DFT results

Formula; Space group; Method; Result
Al1 Ga1 P2; P3m1; DFT-PBE; "unit cell volume 83.32 Å³; number of formula units Z 1"
akimotoite (magnesium metasilicate); -; B3LYP; "conventional cell volume (hexagonal axes, Z = 6) 266.7 Å³; volume per atom 8.890 Å³"
Pd1 Pt1 Ti6; Pm-3; DFT-r2SCAN; cell volume V (8 atoms) 127.4 Å³
Ag1 Pt2 Ru1; P4/mmm; PET-OMAD-S (machine-learned potential); "unit cell volume 59.77 Å³; number of atoms in the cell 4"
ZnBeTe2; P-4m2; r2SCANh; unit cell volume (Z = 1) 101.9 Å³
Be1 F5 K3; I4/mcm; DFT-r2SCAN; "conventional cell volume 538.6 Å³; number of formula units Z 4"
boron nitride (BN); P-6m2; rVV10; unit cell volume (Z = 2) 36.21 Å³
bismuth oxytelluride (Bi2O2Te); I4/mmm; DFT-r2SCAN; "unit-cell volume 203.5 Å³; number of atoms in the cell 10"
Ca1 Mn4 O5; I4/m; r2SCAN+U; "unit cell volume 229.6 Å³; number of formula units Z 2"
Hg3 Mg1 Te4; P3m1; B3PW91; "unit cell volume 282.7 Å³; number of formula units Z 1"
N4 Ta1 Zr3; Pm-3m; DFT-PBEsol; cell volume V (Z = 1) 91.36 Å³
Ir1 Rh1 Ta2 Te4; P-1; r2SCAN+rVV10; cell volume (16 atoms) 387.8 Å³
Ta3Sb4; I4/mmm; DFT-PBEsol; cell volume (Z = 2) 284.8 Å³
Cu4 Ga8 La1; I4/mmm; DFT-r2SCAN; conventional cell volume (Z = 2) 409.8 Å³
Mg2CuN2; C2/m; DFT-HSE06; unit cell volume (20 atoms) 253.2 Å³
RuAuF6; P-31c; DFT-PBEsol; "cell volume V 233.0 Å³; number of atoms in the cell 16; volume per atom 14.56 Å³"